Within r2SCAN, ordered PdSn0.25Ge0.75 (Pm) is found to have a unit-cell volume of 136.1 Å³ and a number of atoms in the cell of 8.
Within r2SCAN+rVV10, LiInSi2As4 (Pc) is found to have a unit cell volume (16 atoms) of 364.0 Å³.
Ca2ScO3 (Immm) was studied in r2SCAN, where its volume of the unit cell (Z = 2) equals 151.6 Å³.
Within HSE06, MgPb3Se2Te2 (R3m) is found to have a cell volume V (hexagonal axes, Z = 3) of 711.7 Å³ and a volume per atom of 29.65 Å³.
Within r2SCAN+rVV10, Na2PtSe2 (Cmc2_1) is found to have a unit cell volume of 439.0 Å³ and a number of atoms in the cell of 20.
Within r2SCAN, calcium bismuth tantalate (Cmc2_1) is found to have a cell volume of 749.8 Å³ and a number of atoms in the cell of 56.
ordered Ga0.5Al0.5P0.25As0.75 (P-4m2) was studied in PBEsol, where its volume of the conventional unit cell equals 177.0 Å³ and its number of atoms in the cell equals 8.
Within r2SCAN+D4, Be4Se3O (P-43m) is found to have a unit-cell volume (Z = 1) of 111.8 Å³.
Within PBEsol, FeRu3Al12 (Amm2) is found to have a unit-cell volume (Z = 2) of 533.6 Å³.
ordered PbSe0.5Te0.5 (R-3m) was studied in r2SCAN, where its unit cell volume (hexagonal axes, 12 atoms) equals 385.0 Å³.
Within SevenNet-l3i5 (machine-learned potential), Au2AgZn4 (R-3m) is found to have a cell volume V (hexagonal axes, 21 atoms) of 367.9 Å³.
Within PET-MAD-S 1.6 (machine-learned potential), FrK2NbO4 (I-42m) is found to have a conventional cell volume (Z = 2) of 354.7 Å³.
TiIrCo2 (P4/mmm) was studied in MACE-MPA-0 (machine-learned potential), where its unit cell volume (4 atoms) equals 50.92 Å³.
Na2LiF3 (P-3m1) was studied in PBE, where its conventional cell volume equals 68.33 Å³, its number of formula units Z equals 1 and its volume per atom equals 11.39 Å³.
Within MACE-MPA-0 (machine-learned potential), Ga2Al (P4/mmm) is found to have a volume of the conventional unit cell of 55.07 Å³ and a number of formula units Z of 1.
IrPS (Pmn21) was studied in PET-MAD-S 1.6+D3(BJ) (machine-learned potential), where its unit cell volume (6 atoms) equals 93.18 Å³.